Calculations on TlInCl3 [P-3] with r2SCAN+rVV10 yield an electrons per atom (filled shells, Tl 6s) of 2.0, a band centre from the valence band top (filled shells, Tl 6s) of -2.95 eV, an electrons per atom (filled shells, Tl 6p) of 0.7, an electrons per atom (filled shells, In 5s) of 1.0, a band centre from the valence band top (filled shells, In 5s) of -4.63 eV and an electrons per atom (filled shells, In 5p) of 1.4.